Calculations on a film of beryllium sulfide (110) on boron arsenide (110) with r²SCAN+rVV10 with dielectric-dependent hybrid r²SCAN band edges (remark: this method missed its lab check) yield a conduction band offset of BeS with respect to BAs of 0.04 eV.